Computed values

Calculations on Li7Au2 (P-31m) with HSE06 hybrid DFT yield a conventional cell volume of 152.7 Å³ and a number of formula units Z of 1.
With r2SCAN+rVV10, we obtain for La2SnSe (I41/amd, tetragonal) a conventional cell volume (16 atoms) of 510.7 Å³.
Calculations on Rb2AsS3 (C2/m, monoclinic) with r2SCAN+rVV10 yield a conventional cell volume of 802.3 Å³ and a number of formula units Z of 4.
With r2SCAN meta-GGA, we obtain for AgPtAuO2 (P2/m) a conventional cell volume of 1097 Å³, a number of formula units Z of 16 and a volume per atom of 13.71 Å³.
With rigid-ion Morse (force field), we obtain for Mg3NiO4 (Pm-3m, cubic) (remark: not the ground state) a conventional cell volume (8 atoms) of 75.53 Å³ and a volume per atom of 9.441 Å³.
Calculations on Ca2SnPF3 (P1) with r2SCAN meta-GGA yield a conventional cell volume (Z = 1) of 153.7 Å³.
Calculations on V4GeSn3 (P2/m) with r2SCAN meta-GGA (remark: doubtful) yield a conventional cell volume (8 atoms) of 159.4 Å³.
Calculations on celestine (SrSO4) (Pnma) with rVV10 yield a conventional cell volume of 312.2 Å³ and a number of atoms in the cell of 24.
With WC, we obtain for CaHfPt2 (P4/mmm, tetragonal) a conventional cell volume of 78.90 Å³ and a number of atoms in the cell of 4.
Calculations on Sc3ZrZn8 (P3m1, trigonal) with r2SCAN meta-GGA yield a conventional cell volume (Z = 1) of 198.7 Å³.
Calculations on Mg2Pt (Fd-3m, cubic) with r2SCAN meta-GGA yield a conventional cell volume (Z = 32) of 1724 Å³.
With r2SCAN meta-GGA, we obtain for Ca2PH (P-3m1, trigonal) a conventional cell volume (4 atoms) of 95.88 Å³.
Calculations on Pb2SiSe4 (P21/c, monoclinic) with r2SCAN+rVV10 yield a conventional cell volume (28 atoms) of 794.9 Å³.
With PBE+rVV10L, we obtain for antifluorite Mg2Ge (Fm-3m) a conventional cell volume (Z = 4) of 263.5 Å³ and a volume per atom of 21.96 Å³.
Calculations on HfNb3O8 (C2/m, monoclinic) with r2SCAN meta-GGA yield a conventional cell volume of 287.8 Å³, a number of atoms in the cell of 24 and a volume per atom of 11.99 Å³.
Calculations on LiPbGe (P63/mmc, hexagonal) with DFT-LDA yield a conventional cell volume (Z = 2) of 130.2 Å³.